Calculated properties

Crystal & Space group & Functional & Remark & Result \\
\hline
AlPtGe & F$\bar{4}$3m, No. 216 & HSE & - & unit cell volume (12 atoms) 206.5 Å³; volume per atom 17.21 Å³ \\
MnFeGe & Cmcm & GGA-PBEsol & - & unit cell volume (Z = 4) 140.1 Å³; volume per atom 11.67 Å³ \\
Cd3SeS2 & Cmc21 & GGA-PBEsol & - & unit cell volume (Z = 4) 616.5 Å³; volume per atom 25.69 Å³ \\
AgTiHfMg & P4mm, No. 99 & GGA-PBEsol & - & unit cell volume (Z = 1) 75.19 Å³ \\
SrAgGa6 & P4/mmm & HSE12s & - & unit cell volume 165.7 Å³; number of formula units Z 1; volume per atom 20.72 Å³ \\
Al$_{2}$YScO$_{6}$ & Imm2, No. 44 & MACE-MPA-0 (machine-learned potential) & - & unit cell volume 201.8 Å³; number of atoms in the cell 20; volume per atom 10.09 Å³ \\
ZnPt$_{4}$Mg$_{3}$ & Fmmm, No. 69 & GGA-PBEsol & - & unit cell volume 478.2 Å³; number of atoms in the cell 32 \\
SnGeO & C2/m, No. 12 & r²SCAN+rVV10 & - & unit cell volume (144 atoms) 2742 Å³ \\
Zn2SnGeS6 & R3 & rev-vdW-DF2 & - & unit cell volume (hexagonal axes, 30 atoms) 611.4 Å³; volume per atom 20.38 Å³ \\
delafossite PdRhO$_{2}$ & - & vdW-DF-cx & - & unit cell volume (hexagonal axes, 12 atoms) 143.7 Å³; volume per atom 11.97 Å³ \\
RuSrTeO$_{6}$ & P312, No. 149 & HSE & - & unit cell volume 126.9 Å³; number of atoms in the cell 9 \\
LuCsF$_{4}$ & Cmme, No. 67 & r²SCAN & - & unit cell volume 411.1 Å³; number of formula units Z 4; volume per atom 17.13 Å³ \\
Pt$_{4}$NiPd$_{4}$ & I4/mmm, No. 139 & PET-OMat-S (machine-learned potential) & - & unit cell volume (18 atoms) 269.5 Å³ \\
Mn$_{2}$LaGeSi & I4mm, No. 107 & r²SCAN & - & unit cell volume 190.7 Å³; number of formula units Z 2 \\
α-copper(I) azide & - & revTPSS & - & unit cell volume 399.0 Å³; number of atoms in the cell 32 \\
AgNCO & Cmcm & HSE06+D3 & doubtful: it relaxed to a cell whose proportions differ from the given one's by over 8% & unit cell volume 254.5 Å³; number of formula units Z 4 \\